Within r2SCAN, BaCuVF₇ (C2, monoclinic) is found to have a M_tot per f.u. of 0.00 μ_B. MgRh₃ (Pm3̄m, cubic) was studied in r2SCAN, where its M_tot per f.u. equals 0.00 μ_B. Within r2SCAN+U, MnRu2O6 (P63/mcm) is found to have a M_tot per f.u. of 1.00 μ_B. Within PBEsol, ZrMoSi₆ (P4/mmm, tetragonal) is found to have a M_tot per f.u. of 0.23 μ_B. Within r2SCAN, Zr₂TlN (R3̄m, rhombohedral) is found to have a M_tot per f.u. of 0.00 μ_B. Within HSE06, Mg₆VO₈ (Fm3̄m, cubic) is found to have a M_tot per f.u. of 0.00 μ_B. Within r2SCAN, BaMg2Cd2Te5 (P-4m2) is found to have a M_tot per f.u. of 0.00 μ_B. Within r2SCAN, SnGeSi₂ (I2₁2₁2₁, orthorhombic) is found to have a M_tot per f.u. of 0.00 μ_B. Within r2SCAN+rVV10, Ca2(CN2)I2 (C2/m) is found to have a M_tot per f.u. of 0.00 μ_B. Within SOGGA, Hf₂CrSi₂ (C2/m, monoclinic) (remark: other calculations of this phase find no net moment) is found to have a M_tot per f.u. of 0.76 μ_B. Ni₂B₆O₁₁ (P3₁21, trigonal) was studied in r2SCAN+U (remark: the magnetic order is undecided), where its M_tot per f.u. equals 4.00 μ_B. Hf5BN3 (R3m) was studied in r2SCAN, where its M_tot per f.u. equals 0.00 μ_B. ZnPo (F4̄3m, cubic) was studied in HSE06+D3, where its M_tot per f.u. equals 0.00 μ_B. Within r2SCAN, MnBeZn₂O₄ (I4̄2m, tetragonal) (remark: another spin order may be lower) is found to have a M_tot per f.u. of 5.00 μ_B. Within HSE06, NaMnSb (P4/nmm) (remark: not the ground state) is found to have a M_tot per f.u. of 5.00 μ_B. Ag₂MnV₃O₈ (R3m, rhombohedral) was studied in LAK (remark: not the ground state), where its M_tot per f.u. equals 8.00 μ_B. Within r2SCAN, ScCo₇Ga₁₆ (I4/mmm, tetragonal) is found to have a M_tot per f.u. of 3.01 μ_B. Within r2SCAN, MgAl₆SiP₈ (Pm, monoclinic) is found to have a M_tot per f.u. of 0.00 μ_B. Nd₂AlNO₃ (I4mm, tetragonal) was studied in BEEF-vdW (remark: other calculations of this phase find no net moment), where its M_tot per f.u. equals 6.00 μ_B. ScFeSb (Pnma) was studied in r2SCAN, where its M_tot per f.u. equals 1.96 μ_B. Within HSE06, ScCrFeCoO₆ (R3, rhombohedral) (remark: another spin order may be lower) is found to have a M_tot per f.u. of 8.0 μ_B. Within PBEsol, Ba₂LaBiO₆ (Fm3̄m, cubic) is found to have a M_tot per f.u. of 0.00 μ_B. Within HSE06+D3, CuBr (P6₂22, hexagonal) is found to have a M_tot per f.u. of 0.00 μ_B. PtNi₄ (I4/m, tetragonal) was studied in HSE06 (remark: doubtful: it relaxed to a cell whose proportions differ from the given one's by over 8%), where its M_tot per f.u. equals 3.86 μ_B.